Calculated properties

Within hybrid DFT (HSE06), a Zr interstitial in ordered Hf0.75Zr0.25O2 (I-42m) (remark: further charges may be stable) is found to have a (+3/+2) level relative to the valence band maximum of 3.80 eV, a (+3/+2) level's depth below the conduction band minimum of 2.38 eV, a (+2/+1) level relative to the valence band maximum of 4.44 eV and a (+2/+1) level's depth below the conduction band minimum of 1.74 eV. Within HSE06+SOC, Cu3PO4 (P-43m) is found to have a 600 K conductivity-to-relaxation-time ratio (undoped) of 0.00013 ×10¹⁸ per Ω m s and a 900 K conductivity-to-relaxation-time ratio (undoped) of 0.0097 ×10¹⁸ per Ω m s. As2 Pd4 Zr1 (P42/mnm) was studied in DFT (r2SCAN), where its cell volume per atom equals 16.5 Å3/atom. Ag2 Ba1 Y1 (P4/mmm) was studied in DFT (r2SCAN), where its Ba 5d contribution to N(EF) in states per eV per Ba atom equals 1.23, its Y 4d contribution to N(EF) in states per eV per Y atom equals 1.26 and its Ag 4d contribution to N(EF) in states per eV per Ag atom equals 0.058. C1 Cl2 N2 Sr2 (C2/m) was studied in DFT (r2SCAN), where its theoretical electronic band gap equals 4.75 eV. Within HSE06+D3, Cl6 Li2 Te1 (P-31m) (+3% uniaxial strain along [1-100]) is found to have a theoretical electronic band gap of 3.52 eV. Within AM05, SnPbMg2Se2Te2 (P3m1) (1 + 1 superlattice) is found to have a mh* (harmonic average over directions) of 0.504 m₀. Nb1 W5 (C2/m) was studied in r2SCAN+SOC (remark: doubtful: it includes the strain energy of another functional's geometry), where its enthalpy of formation equals -0.03 eV atom⁻¹. F2 O6 Rh1 S2 (P-1) was studied in r2SCAN+rVV10, where its energy above hull (E_hull) equals 46 meV per atom, its atomization energy per atom equals 4.17 eV atom⁻¹ and its density equals 3.43 g/cm3. Br6 Fr2 In1 La1 (Fm-3m) was studied in r2SCAN+rVV10 shifted to the HSE06 gap, where its long-wavelength index of refraction equals 1.86, its ε_inf equals 3.45, its refractive index n (λ = 589 nm) equals 1.93, its Abbe's number equals 16, its threshold energy for direct absorption of 1 per micrometer equals 3.47 eV and its theoretical E_onset − Eg equals 0.16 eV. A neutral missing Ba atom in Ba1 Sn2 (P-3m1) (Ba-rich) was studied in DFT (r2SCAN), where its ΔEf equals 2.79 eV. Sc2Nb3Ge3 (Amm2) was studied in DFT (r2SCAN), where its ρλ along the worst axis equals 57.9 ×10⁻¹⁶ Ω m².